Computed values

- SnSi5 [P3m1]: PET-MAD-S 1.6 (machine-learned potential) elastic constant C44 39.34 GPa